First-principles data

Within r2SCAN+rVV10, Sb16Se21S3 (space group P-1) is found to have a [110]-direction electron mass of 0.17 mₑ, an electron effective mass at 3° from [1−10] of 1.1 mₑ and an electron effective mass in a direction tilted 3 degrees from the perpendicular to the ab plane of 4.6 mₑ.

Li2MnAsO7C (space group P21/m) was studied in r2SCAN+U, where its electron effective mass along the b axis equals 0.52 mₑ and its [10−1]-direction electron mass equals 24 mₑ.

Ag3BS3 (space group C2/c) was studied in r²SCAN, where its electron effective mass at 20° from [101] equals 0.32 mₑ, its electron effective mass along the b axis equals 0.40 mₑ and its electron effective mass at 3° from [10−1] equals 0.50 mₑ.

Within r²SCAN, Pa2MnCuO8 (space group P1) is found to have an electron effective mass at 6° from [1−10] of 4.3 mₑ, a me* at 12° from c of 10 mₑ and an electron effective mass at 16° from [111] of 36 mₑ.

Within r2SCAN+rVV10, C4H24B2MgN4 (space group P21212) is found to have an electron effective mass along [100] of 0.88 mₑ, an electron effective mass along c of 1.0 mₑ and an electron effective mass along the b axis of 1.6 mₑ.

RbAs2Se4 (space group P-1) was studied in r2SCAN+rVV10, where its electron effective mass at 10° from [1−11] equals 0.37 mₑ, its electron effective mass at 15° from [110] equals 0.71 mₑ and its electron effective mass at 20° from [1−1−1] equals 2.0 mₑ.

RbO2F2 (space group P-1) was studied in r2SCAN+rVV10, where its effective electron mass along a direction 3° from [010] equals 19 mₑ.

NbKTeO6 (space group Ima2) was studied in r²SCAN, where its electron effective mass along the b axis equals 0.78 mₑ, its electron effective mass along [100] equals 1.4 mₑ and its electron effective mass along c equals 2.3 mₑ.